We ran r²SCAN with HSE06's shift on amorphous As₀.₃₇Se₀.₆₃ (remark: a learned potential made the glass; this method failed a lab check: Tauc gap, between like materials) and found that its computed Tauc gap is 1.567 eV.
When amorphous Ge₀.₁₃Sb₀.₅₇Se₀.₃ is calculated with r²SCAN with HSE06's shift (remark: a learned potential made the glass; this method failed a lab check: Tauc gap, between like materials), the computed Tauc gap is 0.351 eV.
When amorphous Mg₀.₃₉Al₀.₃₇Hf₀.₂₄O₁.₄₂₅ is calculated with r²SCAN with HSE06's shift (remark: a learned potential made the glass), the computed Tauc gap is 5.570 eV and the refractive index at 633 nm is 1.802.
When amorphous Hf₀.₅₁Mg₀.₃₈Si₀.₁₁O₁.₆₂ is calculated with r²SCAN with HSE06's shift (remark: a learned potential made the glass), the computed Tauc gap is 5.737 eV and the refractive index at 633 nm is 1.897.
We ran r²SCAN with HSE06's shift on amorphous Si₀.₇₉P₀.₁₁Li₀.₁O₁.₉₀₅ (remark: a learned potential made the glass) and found that its computed Tauc gap is 7.57 eV and its refractive index at 633 nm is 1.482.
When amorphous Ge₀.₂₆Te₀.₁₆S₀.₅₈ is calculated with r²SCAN with HSE06's shift (remark: a learned potential made the glass; this method failed a lab check: Tauc gap, between like materials), the computed Tauc gap is 1.601 eV.
We ran r²SCAN with HSE06's shift on amorphous Al72B20Ti8 oxide (remark: a learned potential made the glass) and found that its computed Tauc gap is 4.235 eV and its refractive index at 633 nm is 1.702.